Simulation summary

| crystal | space group | method | result |
|---|---|---|---|
| LiB$_6$C | Amm2, no. 38 | GW (G0W0@r2SCAN) | calculated band gap E$_g$ 2.35 eV |
| CN$_2$S$_2$Cl | Cmmm, no. 65 | r2SCAN+D4 | formation energy 0.27 eV atom⁻¹ |